First-principles data

With r2SCAN0, we obtain for ScAl3N4 (space group P-43m) a cell volume V of 89.95 Å³ and a number of atoms in the cell of 8.